Simulation summary

wurtzite CdSe (space group #186) by DFT (PBEsol) => unit cell volume 112.5 Å³, number of formula units Z 2
TiNb2AlC2 (space group P63/mmc) by DFT (PBEsol) => unit cell volume 153.9 Å³, number of formula units Z 2
monoclinic Li2PbSnS2Se2 (space group #3) by PET-OMat-S (machine-learned potential) (remark: doubtful) => unit cell volume 394.5 Å³, number of formula units Z 2
tetragonal Pd4Se (space group #114) by r2SCAN meta-GGA => unit cell volume 158.7 Å³, number of formula units Z 2
TaNbC2 (space group R-3m) by r2SCAN meta-GGA => unit cell volume (hexagonal axes) 134.2 Å³, number of formula units Z 3, volume per atom 11.18 Å³
AgCuZnSiSe4 (space group I-4) by r2SCAN meta-GGA => unit cell volume (Z = 2) 361.6 Å³
Pb2CdSnTe4 (space group R-3m) by r2SCAN meta-GGA => unit cell volume (hexagonal axes, 24 atoms) 778.2 Å³
monoclinic PtSSe (space group #5) by PBE+D3(BJ) => unit cell volume (24 atoms) 448.3 Å³
tetragonal Pb2TiSnO6 (space group #123) by DFT (PBE) => unit cell volume 132.9 Å³, number of atoms in the cell 10
orthorhombic BaPbSn2O6 (space group #25) by DFT (PBEsol) => unit cell volume (Z = 1) 139.6 Å³, volume per atom 13.96 Å³
CsCl-type YSb by PET-MAD-S 1.6 (machine-learned potential) => unit cell volume (Z = 1) 55.19 Å³, volume per atom 27.60 Å³
Rh3Cu (space group Pmmm) by AM05 => unit cell volume (Z = 1) 51.81 Å³, volume per atom 12.95 Å³
orthorhombic Hf2Sn3O10 (space group #65) by MACE-MPA-0 (machine-learned potential) => unit cell volume 758.9 Å³, number of formula units Z 4
Mg3Pd4Hg2 (space group P-3m1) by HSEsol => unit cell volume 148.4 Å³, number of atoms in the cell 9
orthorhombic La4Ag3Au (space group #25) by r2SCAN meta-GGA => unit cell volume 227.8 Å³, number of formula units Z 1
tetragonal Ca2NbO4 (space group #139) by MACE-MPA-0 (machine-learned potential) => unit cell volume 195.6 Å³, number of formula units Z 2
triclinic ordered Cs1.5Rb0.5PdTeSe (space group #1) by vdW-DF3-opt2 => unit cell volume 340.9 Å³, number of atoms in the cell 10
CoNiCu (space group Imm2) by DFT (PBEsol) => unit cell volume 64.16 Å³, number of atoms in the cell 6
trigonal Ag3In (space group #164) by CHGNet 0.3.0 (machine-learned potential) => unit cell volume (4 atoms) 78.89 Å³
thortveitite-type Mn2P2O7 (space group #12) by DFT-LDA => unit cell volume (22 atoms) 240.2 Å³
tetragonal BaLaS2F (space group #129) by PET-MAD-S 1.6+D3(BJ) (machine-learned potential) => unit cell volume 256.2 Å³, number of formula units Z 2
orthorhombic Sc3CuC4 (space group #71) by r2SCAN meta-GGA => unit cell volume (Z = 2) 183.4 Å³
trigonal CaCdNi5Zn5 (space group #156) by MACE-MPA-0 (machine-learned potential) => unit cell volume 180.4 Å³, number of atoms in the cell 12
hexagonal Ti6Ru6AsP5 (space group #189) by r2SCAN+rVV10 => unit cell volume 248.4 Å³, number of atoms in the cell 18